DFT results

Task: estimate the DFT-HSE06 result for Na2LiP3O9·4H2O in P-1.
Answer: calculated least direct gap 7.15 eV and calculated band gap with spin-orbit coupling 7.11 eV

Task: estimate the DFT-HSE06 result for CrGdCl₆ in C2.
Answer: calculated least direct gap 4.17 eV

Q: What does PBEsol-1/2 give for chalcopyrite AgFeSe2 in I-42d (on the r2SCAN structure)?
A: The calculated least direct gap is 0.94 eV.

Q: What does DFT-HSE06 give for PbBa₃Te₄ in Cmcm?
A: The calculated least direct gap is 2.38 eV.